## YInTeO₆ [P312]
r²SCAN results
mean Bader basin volume (Y): 13.1 Å³
mean Bader basin volume (In): 11.6 Å³
mean Bader basin volume (Te): 8.4 Å³
mean Bader basin volume (O): 14.3 Å³

## Cu₄AgAl₃ [Pmma]
r²SCAN results
remark: metallic, and in good metals electrons carry most of the heat
bulk over shear modulus: 2.38
longitudinal sound speed: 5.52 km/s
transverse sound speed: 2.87 km/s
mean sound speed: 3.21 km/s
Debye temperature: 403 K
minimum lattice thermal conductivity: 1.1 W/(m K)

## ZnTi₂Te₄ [C2/m]
r²SCAN results
net magnetic moment: 0.29 μB per atom

## Bi₂B₈O₁₅ [P1̄]
r²SCAN results
electrons per atom (filled shells, Bi 6s): 1.8
band centre from the valence band top (filled shells, Bi 6s): -7.84 eV
electrons per atom (filled shells, Bi 6p): 1.3
band centre from the valence band top (filled shells, Bi 6p): -3.44 eV
electrons per atom (filled shells, B 2p): 1.1
band centre from the valence band top (filled shells, B 2p): -5.63 eV

## VCrB₄ [P6/mmm]
r²SCAN results
states at the Fermi level per eV per atom of its element (V 3d): 0.81
states at the Fermi level per eV per atom of its element (Cr 3d): 0.81
states at the Fermi level per eV per atom of its element (B 2p): 0.070

## Sr₂Zn₂O₂SeS [P3m1], F on the Se site, Δμ at the growth limit of lowest defect ΔH_f
r²SCAN with HSE06 band edges results
remark: further charges may be stable
formation energy with Fermi level in mid gap: 1.55 eV

## CsInP [C2/m]
r²SCAN+rVV10 results
quadrupole coupling size (In): 88.9 MHz
highest NQR line (In): 13.5 MHz
field gradient Vzz (P): -2.79 ×10²¹ V/m²
field gradient's asymmetry (P): 0.59

## Sr₃ZnCoO₆ [C2/c]
r²SCAN+U results
mean Bader charge (Sr): 1.59 e
mean Bader charge (Zn): 1.27 e
mean Bader charge (Co): 1.61 e
mean Bader charge (O): -1.27 e